Computed values

Al4NSb3 (space group I-42m) by PBEsol → lowest zone-center optical phonon frequency (negative if imaginary) 75.33 cm⁻¹
Cd₂SnGeP₄ (space group I-4), Er-for-Cd substitution (Er_Cd), growth environment most conducive to this defect, lattice site 2c (0, 0.5, 0.25) by r2SCAN with HSE06 band edges → formation energy (charge +1, Fermi level at VBM) 0.75 eV, formation energy (charge 0, Fermi level at VBM) 2.13 eV, formation energy (charge -1, Fermi level at VBM) 4.07 eV
YMgAgZn (space group F-43m) by r2SCAN → average QTAIM atomic volume of Y 16.3 Å^3, average QTAIM atomic volume of Mg 7.0 Å^3, average QTAIM atomic volume of Ag 30.8 Å^3, average QTAIM atomic volume of Zn 27.3 Å^3
Fe₄NiRh₅ (space group P4/mmm) by r2SCAN → interband contribution to ε2 at 3 eV 23, interband contribution to ε2 at 5 eV 6.3
InAlZn₂ (space group P4/mmm) by BEEF-vdW → C33 73.00 GPa, C44 2.37 GPa, VRH Poisson's ratio 0.446
Ca3Mo2O7 (space group Cc) by r2SCAN+U → me* along c 5.7 m_0, b-axis electron effective mass 6.3 m_0, me*[100] 32 m_0
Mg₂NiPd₉ (space group P4/mmm) by r2SCAN → μ_Ni 1.01 Bohr magnetons
Cd₃Te₂S (space group P3m1) by r2SCAN+rVV10 → heat capacity per unit mass at constant volume and 298 K 0.231 kJ/(kg K)
YSc5In2 (space group Pbam) by r2SCAN → volume 24.2 A^3/atom
PdAl₂O₄(100) (space group I-42d) by r2SCAN → surface IP 5.96 eV
V₃Pd (space group Cmmm) by r2SCAN → interband contribution to ε2 at 0.5 eV 115, interband contribution to ε2 at 0.75 eV 70, interband contribution to ε2 at 1 eV 55, interband contribution to ε2 at 1.25 eV 42, interband contribution to ε2 at 1.5 eV 33, interband contribution to ε2 at 2 eV 29
La₃Mg₃Pd₂In (space group P-62m) by r2SCAN → elastic shear modulus 24.1 GPa, Young's modulus E 63.4 GPa, Poisson's ratio σ 0.32, theoretical density 5.98 g/cm³, bulk modulus under hydrostatic loading 56.3 GPa, universal anisotropy 0.35
MoZnAl2 (space group I-4m2) by LDA+SOC → ΔEf -0.28 eV/atom
rhombohedral MgAl₂Se₄(0001) with an orthorhombic InVO₄(010) overlayer by r2SCAN+rVV10 → work of separation 0.22 J/m², shortest interatomic distance across the interface 2.99 angstrom, interface dipole potential step ΔV 0.64 eV
Mg₂Rh₃In (space group Cmmm) by WC → ΔEf -0.47 eV/atom
CaTaB₄ (space group P6/mmm) by r2SCAN → colour parameter L* 77, a* (CIELAB colour) -2, CIE b* 13, chroma C* 13
Ag₂Au₈Zn₃ (space group Cmmm) by r2SCAN → ΔEf -0.06 eV/atom
cubic BeS(110) with a tetragonal Zr₃GeO₈(001) overlayer by r2SCAN+rVV10 → work of separation 0.96 J/m², shortest interatomic distance across the interface 1.60 angstrom, interface dipole potential step ΔV -1.29 eV
Rb₂H₇P₃O₉ (space group P-1), n-type carriers by HSE06 + SOC → absolute Seebeck coefficient S(T = 600 K) at doping level N = 1e+18 cm⁻³ -658 uV/K, absolute Seebeck coefficient S(T = 600 K) at doping level N = 1e+19 cm⁻³ -460 uV/K, absolute Seebeck coefficient S(T = 600 K) at doping level N = 1e+20 cm⁻³ -264 uV/K, absolute Seebeck coefficient S(T = 600 K) at doping level N = 1e+21 cm⁻³ -74 uV/K
RbCO₃ (space group C2/c) by r2SCAN → elastic stiffness C46 -0.8 GPa
TaMnZn (space group R-3m) by r2SCAN → volume 14.5 A^3/atom
Sc₂Cr₂Ge₂C (space group I4/mmm) by r2SCAN → elastic stiffness C11 210 GPa, elastic stiffness C12 39.9 GPa, elastic stiffness C13 43.2 GPa, elastic stiffness C33 235 GPa, elastic stiffness C44 53.9 GPa, elastic stiffness C66 89.6 GPa
Cs₃NpF₆ (space group C2/m) by r2SCAN → magnetisation μ0M 0.18 T
NbMoTe₄ (space group Pm) by r2SCAN+rVV10 → DOS at EF 0.16 per eV per atom
rhombohedral BaTiF₆(01-12)/SiO₂(100) [I-42d] by r2SCAN+rVV10 with HSE06 band edges → valence band lineup (BaTiF₆ measured from SiO₂) -1.03 eV, conduction band lineup (BaTiF₆ measured from SiO₂) -2.22 eV
MoAu₆Al (space group P4/mmm) by rev-vdW-DF2 (remark: not the ground state; doubtful: the run may have ended in a false, metastable or unconverged electronic or spin state) → density of states within about 0.2 eV of the Fermi energy 0.913 states/eV per atom, largest local spin magnetic moment μ_spin 0.000 Bohr magnetons
SrNi₂S₃ (space group P4₁2₁2) by r2SCAN → minimum nickel–sulfur bond distance d_min 2.17 angstrom, minimum strontium–sulfur bond distance d_min 2.99 angstrom
KTi2F7 (space group P2/m) by r2SCAN+U → magnetic moment per atom 0.00 μB per atom
La₁₂Cu₅AlSi₃Se₁₂S₁₆ (space group P1) by rev-vdW-DF2 → theoretical density 5.19 g/cm³
ScHf₃Co₂ (space group Pmc2₁) by r2SCAN → Sc 3d PDOS at EF (states/eV/Sc atom) 0.63, Hf 5d PDOS at EF (states/eV/Hf atom) 0.70, Co 3d PDOS at EF (states/eV/Co atom) 0.49
ilmenite-type ZnGeO₃ (space group R-3) by r2SCAN → frequency of the most intense Raman mode 708 cm⁻¹, area fraction of the most intense Raman line in per cent 61, scattering efficiency per unit path length and solid angle of the strongest Raman peak 120 ×10⁻⁹ per cm per sr, total Raman scattering efficiency S 190 ×10⁻⁹ per cm per sr, average high-frequency dielectric constant ε∞ 4.01
InCu₂SiS₄ (space group I-42m) by PET-MAD-S 1.6 (machine-learned potential) → ΔEf -0.54 eV/atom